Computed values

We ran a dielectric-dependent hybrid+SOC on the NaNbO₃/KₓAg₁₋ₓTaO₃ (x = 0.5) heterojunction, coherently strained to (001)-oriented SrTiO₃ (remark: this method failed a lab check: barrier for electrons) and found that its CBO (K₀.₅Ag₀.₅TaO₃ relative to NaNbO₃) is 0.406 eV.

We ran HSE06+SOC on the AlₓGa₁₋ₓAs (x = 0.75)/AlₓGa₁₋ₓAs (x = 0.875) heterojunction, coherently strained to (110)-oriented AlAs and found that its CBO (Al₀.₈₇₅Ga₀.₁₂₅As relative to Al₀.₇₅Ga₀.₂₅As) is -0.0671 eV, its VBO (Al₀.₇₅Ga₀.₂₅As relative to Al₀.₈₇₅Ga₀.₁₂₅As) is 0.0750 eV, its calculated bandgap of Al₀.₇₅Ga₀.₂₅As is 1.98 eV and its calculated bandgap of Al₀.₈₇₅Ga₀.₁₂₅As is 1.98 eV.

We ran HSE06+SOC on the AlAs₁₋ₓSbₓ (x = 0.0625)/GaAs heterojunction, coherently strained to (001)-oriented GaAs and found that its CBO (GaAs relative to AlAs₀.₉₃₇₅Sb₀.₀₆₂₅) is -0.0549 eV, its VBO (AlAs₀.₉₃₇₅Sb₀.₀₆₂₅ relative to GaAs) is -0.419 eV, its calculated bandgap of AlAs₀.₉₃₇₅Sb₀.₀₆₂₅ is 1.78 eV and its calculated bandgap of GaAs is 1.30 eV.

We ran HSE06+SOC on the In₀.₆₈₇₅Al₀.₃₁₂₅As₀.₅P₀.₅/InₓAl₁₋ₓAs (x = 0.4375) heterojunction, coherently strained to (001)-oriented InP and found that its CBO (In₀.₄₃₇₅Al₀.₅₆₂₅As relative to In₀.₆₈₇₅Al₀.₃₁₂₅As₀.₅P₀.₅) is 0.124 eV, its VBO (In₀.₆₈₇₅Al₀.₃₁₂₅As₀.₅P₀.₅ relative to In₀.₄₃₇₅Al₀.₅₆₂₅As) is -0.0490 eV, its calculated bandgap of In₀.₆₈₇₅Al₀.₃₁₂₅As₀.₅P₀.₅ is 1.45 eV and its calculated bandgap of In₀.₄₃₇₅Al₀.₅₆₂₅As is 1.53 eV.

When the β-(AlₓGa₁₋ₓ)₂O₃ (x = 0.25)/β-(AlₓGa₁₋ₓ)₂O₃ (x = 0.75) heterojunction, coherently strained to (001)-oriented β-Al₀.₅Ga₁.₅O₃ is calculated with a dielectric-dependent hybrid+SOC, the CBO (β-Al₁.₅Ga₀.₅O₃ relative to β-Al₀.₅Ga₁.₅O₃) is 0.936 eV, the calculated bandgap of β-Al₀.₅Ga₁.₅O₃ is 5.547 eV and the calculated bandgap of β-Al₁.₅Ga₀.₅O₃ is 6.753 eV.

We ran HSE06+SOC on the Si₁₋ₓGeₓ (x = 0.0625)/Si heterojunction, coherently strained to (110)-oriented Si₀.₉₀₆₂₅Ge₀.₀₉₃₇₅ and found that its CBO (Si relative to Si₀.₉₃₇₅Ge₀.₀₆₂₅) is -0.0369 eV, its VBO (Si₀.₉₃₇₅Ge₀.₀₆₂₅ relative to Si) is 0.0394 eV, its calculated bandgap of Si₀.₉₃₇₅Ge₀.₀₆₂₅ is 1.10 eV and its calculated bandgap of Si is 1.10 eV.

We ran HSE06+SOC on the Al₀.₁₂₅Ga₀.₈₇₅As₀.₁₂₅Sb₀.₈₇₅/Al₀.₆₂₅Ga₀.₃₇₅As₀.₆₈₇₅Sb₀.₃₁₂₅ heterojunction, coherently strained to (110)-oriented InP and found that its CBO (Al₀.₆₂₅Ga₀.₃₇₅As₀.₆₈₇₅Sb₀.₃₁₂₅ relative to Al₀.₁₂₅Ga₀.₈₇₅As₀.₁₂₅Sb₀.₈₇₅) is 0.110 eV, its VBO (Al₀.₁₂₅Ga₀.₈₇₅As₀.₁₂₅Sb₀.₈₇₅ relative to Al₀.₆₂₅Ga₀.₃₇₅As₀.₆₈₇₅Sb₀.₃₁₂₅) is 0.689 eV, its calculated bandgap of Al₀.₁₂₅Ga₀.₈₇₅As₀.₁₂₅Sb₀.₈₇₅ is 0.650 eV and its calculated bandgap of Al₀.₆₂₅Ga₀.₃₇₅As₀.₆₈₇₅Sb₀.₃₁₂₅ is 1.449 eV.

When the In₀.₅Al₀.₅As₀.₆₈₇₅P₀.₃₁₂₅/In₀.₈₁₂₅Ga₀.₁₈₇₅As₀.₆₂₅P₀.₃₇₅ heterojunction, coherently strained to (001)-oriented InP is calculated with HSE06+SOC, the CBO (In₀.₈₁₂₅Ga₀.₁₈₇₅As₀.₆₂₅P₀.₃₇₅ relative to In₀.₅Al₀.₅As₀.₆₈₇₅P₀.₃₁₂₅) is -0.593 eV, the VBO (In₀.₅Al₀.₅As₀.₆₈₇₅P₀.₃₁₂₅ relative to In₀.₈₁₂₅Ga₀.₁₈₇₅As₀.₆₂₅P₀.₃₇₅) is -0.242 eV, the calculated bandgap of In₀.₅Al₀.₅As₀.₆₈₇₅P₀.₃₁₂₅ is 1.630 eV and the calculated bandgap of In₀.₈₁₂₅Ga₀.₁₈₇₅As₀.₆₂₅P₀.₃₇₅ is 0.796 eV.